YCe$_{3}$La$_{4}$N$_{8}$ (R$\bar{3}$m) by r²SCAN => Ce magnetic moment 0.44 Bohr magnetons
RbClF (I4/mmm) by PBEsol+D3(BJ) => volume per atom 23.1 Å^3/atom